DFT results

DFT-r2SCAN gives Ba1 O2 Sn1 (P21/c) a CV,m at 50 K of 31.2 J/(mol K), a CV,m at 100 K of 55.2 J/(mol K), a CV,m at 200 K of 78.4 J/(mol K), a CV,m at 298 K of 88.0 J/(mol K), a CV,m at 600 K of 96.4 J/(mol K) and a CV,m at 1000 K of 98.4 J/(mol K).